Simulation summary

Calculations on p-type carriers in PbCl2-type S2Th (space group #62) with HSE06 + spin-orbit coupling yield a maximum PF/τ at room temperature with a Seebeck coefficient of at least 100 μV/K in magnitude of 9.7 ×10¹⁰ W/(m K² s). Calculations on electron carriers in half-Heusler BiHoPt with r²SCAN + spin-orbit coupling (remark: The undoped crystal's own electrons and holes change the coefficient by 10 μV/K or more up to 10¹⁹ per cm³ at 300 K, up to 10²⁰ at 600 K and up to 10²⁰ at 900 K, and the second set's often at heavier doping and lower temperature too. Those values hang on the overlap, and on giving electrons and holes the same relaxation time. In the DFT code and without spin-orbit coupling, HSE06 gives these bands no gap) yield a peak τ-scaled power factor σS²/τ at room temperature of 7.8 ×10¹⁰ W/(m K² s), a peak τ-scaled power factor σS²/τ at 600 K of 30 ×10¹⁰ W/(m K² s) and a peak τ-scaled power factor σS²/τ at 900 K of 65 ×10¹⁰ W/(m K² s).